First-principles data

According to hybrid DFT (HSE06), K2NiF4-type dibarium stannate has a lattice constant a of 4.155 Å, a lattice constant c of 13.26 Å, a density of 6.635 g/cm³ and a mean distance to the nearest neighbour of 2.229 Å. Experiment gives it a = 4.13, c = 13.27 Å. Experiment gives Ba2SnO4 (I4/mmm) a density of 6.4 g/cm³ (nanostructure, experimental, nanocrystalline powder, hydrostatic in toluene).